First-principles data

Pd2PtSn (space group P4/mmm, #123) by HISS (remark: without LO-TO splitting) -> top optical phonon 205 cm⁻¹
Ca2Rh2Zn3 (space group C2/m, #12) by r2SCAN meta-GGA -> states at the Fermi level per eV per atom of its element (Ca 3d) 0.30, states at the Fermi level per eV per atom of its element (Rh 4d) 0.44, states at the Fermi level per eV per atom of its element (Zn 3d) 0.011
RuZn3 on SiGe(001) by r2SCAN meta-GGA -> interface energy 0.50 J/m²
monoclinic Ni3Sn4(001)/cubic SiC2N4(100) interface, lattice match 2 by r2SCAN+rVV10 with HSE06 band edges (remark: this method failed a lab check: a barrier's change between two metals on one substrate) -> electron barrier 3.64 eV, hole barrier 1.93 eV